Calculated properties

Q: What does DFT-PBE give for diamond-cubic Ge?
A: The cell volume V is 191.7 Å³, the number of atoms in the cell is 8 and the volume per atom is 23.96 Å³.

Q: What does PET-OMat-S (machine-learned potential) give for hexagonal Ni₂Si₃ [P6₃/mmc, #194]?
A: The unit cell volume is 131.0 Å³, the number of formula units Z is 2 and the volume per atom is 13.10 Å³.

Task: estimate the DFT-PBEsol result for rhombohedral Ga₂Al₃As₃Sb₂ [R3m, #160].
Answer: cell volume V (hexagonal axes, 30 atoms) 756.8 Å³

Q: What does SevenNet-l3i5 (machine-learned potential) give for Ge2STe [P4/mmm]?
A: The unit cell volume is 95.83 Å³ and the number of formula units Z is 1.